Compound; Symmetry; Case; Functional; Remark; Result
Se substituting for Si at the WSi2(110)/Si(001) interface; -; at a coverage of 0.56 × 10¹⁴ atoms cm⁻²; r2SCAN; "an idealized interface; this method failed its lab check"; dopant-induced shift of the electron Schottky barrier -0.04 eV
CoFeNiPt; Pmmm; -; PBEsol+SOC; -; "DOS within ~0.2 eV of E_F 0.736 states/eV per atom; max. atomic spin moment m_s 2.827 Bohr magnetons; max. abs. orbital moment on a single atom 0.080 Bohr magnetons"